crystal, space group, system, theory, remark, result
Ca2 K3 O6 Ta1, C2/m, -, r²SCAN, -, EFG Vzz (Ca) 3.36 ×10²¹ V/m²; Ca quadrupolar asymmetry parameter ηQ 0.02; magnitude of e²qQ/h at the Ca site 3.32 MHz; highest Ca NQR frequency 0.711 MHz; EFG Vzz (Ta) 8.29 ×10²¹ V/m²; Ta quadrupolar asymmetry parameter ηQ 0.01
Al1 Cu1 Mn1 Pt1, F-43m, "(110) face, slab thickness = 6.4 Å", vdW-DF-cx, doubtful: it includes the strain energy of another functional's geometry, surface energy 1.9 J/m2
As2 Au2 Na1 Rb3, Pm, -, PBEsol+D3(BJ), doubtful: it includes the strain energy of another functional's geometry, formation energy from the elements -0.4 eV/atom
Al2 Ba1 Ir1 Mg1, P4/mmm, -, r²SCAN, -, EFG Vzz (Ba) -0.87 ×10²¹ V/m²; Ba quadrupolar asymmetry parameter ηQ 0.00; magnitude of e²qQ/h at the Ba site 4.99 MHz; EFG Vzz (Mg) -5.13 ×10²¹ V/m²; Mg quadrupolar asymmetry parameter ηQ 0.00
BiOBr on GeS, -, -, r2SCAN+rVV10 with HSE06 band edges, this method failed a lab check: barrier for holes, valence band lineup (GeS measured from BiOBr) 2.457 eV
As2 Ca1 Ga2, R-3m, -, r2SCAN+SOC, "The undoped crystal's own electrons and holes change the coefficient by 10 μV/K or more up to 10¹⁹ per cm³ at 600 K and up to 10¹⁹ at 900 K, and the second set's often at heavier doping and lower temperature too. Those values hang on the gap, and on giving electrons and holes the same relaxation time. r2SCAN usually makes a gap too narrow. HSE06 gives these bands a gap of 0.38 eV", "a-axis Seebeck coefficient αa (undoped, T = 600 K) -140 μV K⁻¹; a-axis Seebeck coefficient αa (undoped, T = 900 K) -149 μV K⁻¹; undoped thermopower at 600 K with ∇T along c 126 μV K⁻¹; undoped thermopower at 900 K with ∇T along c 106 μV K⁻¹"
Ga1 La3 Se7 Zn1, P6_3, "Ga on the Zn site, in the growth regime where the defect forms most readily", r2SCAN+rVV10 with HSE06 band edges, -, formation energy in the +1 charge state with the Fermi level at the valence band maximum -0.63 eV; formation energy in the 0 charge state with the Fermi level at the valence band maximum 0.42 eV; formation energy in the -1 charge state with the Fermi level at the valence band maximum 1.73 eV
Fe3 Ni4 Pt1, C2/m, -, PBEsol+DMFT, -, largest long-lived d-shell local moment in the paramagnetic state 2.343 μ_B; highest instantaneous on-site magnetic moment of the d electrons 2.648 μ_B
Ag1 Al2 La1, Cmcm, -, r²SCAN, -, Re εr at 633 nm wavelength -1.3; imaginary part of the dielectric function at 633 nm 16
Eu2PdZn, Pmc21, -, r²SCAN, -, formation energy from the elements -0.5 eV/atom
Al1 In1 P2, P-4m2, (112) face, r2SCAN+rVV10, -, surface ionization potential 5.7 eV
Na3 Pt10 Si5, R32, -, rVV10, -, electronic DOS in a window of about ±0.4 eV centered on the Fermi energy 0.365 states/eV per atom
Mo5 Nb2 Ti1, I4/mmm, "vanadium incorporated on the Ti sublattice, substitution level 1/4", BEEF-vdW, -, electronic DOS in a window of about ±0.4 eV centered on the Fermi energy 0.752 states/eV per atom
Ag5Sn, R32, -, HSE06, -, formation energy from the elements 0.0 eV/atom
Ag2 Ca1 Cu1 F6, P2_1/c, -, r2SCAN+U, -, EFG Vzz (Cu) -26.0 ×10²¹ V/m²; Cu quadrupolar asymmetry parameter ηQ 0.03; magnitude of e²qQ/h at the Cu site 139 MHz; highest Cu NQR frequency 69.3 MHz
1T-TaS2–monolayer bismuth selenide interface, -, -, r2SCAN+rVV10 with HSE06 band edges, "this method failed a lab check: a barrier's change between two contacts, against spectra", EF − Ev at the interface 1.151 eV
Ge8 S1 Se7, P-1, -, r2SCAN+rVV10, -, "κL along the highest-κ direction at room temperature (r2SCAN, BTE) 6.68 W m⁻¹ K⁻¹"
Ba1 Cu1 S2 Sc1 Te1, Cmcm, -, r2SCAN+rVV10, -, Cu–S nearest-neighbor distance 2.30 Å; Cu–Te nearest-neighbor distance 2.58 Å; Sc–S nearest-neighbor distance 2.66 Å; Ba–S nearest-neighbor distance 3.17 Å
Ba3 O18 P4 V2, P-1, "vanadium interstitial, chemical potential limit: equilibrium with host decomposition phases", r2SCAN with HSE06 band edges, further charges may be stable, midgap formation energy 1.60 eV
Ba2 O5 Y2, P4/mmm, holes, r2SCAN+SOC, -, maximum power factor divided by relaxation time at room temperature with a Seebeck coefficient magnitude of at least 100 μV/K 6.9 ×10¹⁰ W/(m K² s)
Pd2 S3 Sn1, P-3m1, -, r²SCAN, -, density of states at the Fermi energy 0.45 per eV per atom
Hg1 P2, R3m, "(0001) face, outermost layer P, subsurface P and Hg, from the bulk band edges", r2SCAN+rVV10, -, surface ionization potential 5.2 eV
double perovskite La2CoFeO6, R-3, evaluated at temperature T = 600 K, r2SCAN+U, -, median mean free path of heat-carrying phonons 1.6 nm; median group velocity of heat-carrying phonons 2.5 km s⁻¹; τ_median of heat-conducting phonons 0.80 ps
Ti1 V3 W2, P-3m1, -, r²SCAN, -, formation energy from the elements 0.0 eV/atom
As4 Hg1 In4 Se1, R3m, holes, r2SCAN+SOC, "The undoped crystal's own electrons and holes change the coefficient by 10 μV/K or more up to 10¹⁹ per cm³ at 300 K, up to 10¹⁹ at 600 K and up to 10²⁰ at 900 K, and the second set's often at heavier doping and lower temperature too. Those values, of which some even have their sign reversed, hang on the gap, and on giving electrons and holes the same relaxation time. r2SCAN can close a real gap", maximum power factor divided by relaxation time at 600 K with a Seebeck coefficient magnitude of at least 100 μV/K 18 ×10¹⁰ W/(m K² s)
Se3 Si2, R-3m, -, r2SCAN+rVV10, -, electronic DOS in a window of about ±0.2 eV centered on the Fermi energy 0.272 states/eV per atom
Bi1 Mo2 N6 Y1, C2/c, -, PBEsol, -, photon energy at which the absorption coefficient reaches 10 μm⁻¹ 2.111 eV; reflectivity R(λ = 589 nm) 38.19 %; optical constant n at 589 nm 4.183; Im(ñ) at 589 nm 0.457; optical constant n at 193 nm 1.991; Im(ñ) at 193 nm 2.070
La1 Pu2 Se6 Tl3, C2/m, -, r2SCAN+rVV10, -, electron band mass 25.00 m₀
Cu1 Sn1 V2, Imm2, -, r²SCAN, -, net spin moment 0.0 μB per atom
Cu1 Ge2 Ni3, P6/mmm, -, PBEsol, -, shear modulus of elasticity 67 GPa; Young modulus 176 GPa
TiAsO4, Cm, -, HSE06, -, theoretical direct band gap 4.18 eV; theoretical E_gap with SO coupling 4.12 eV
half-Heusler LiInSn, -, (210) face, r2SCAN+rVV10, -, surface energy 0.8 J/m2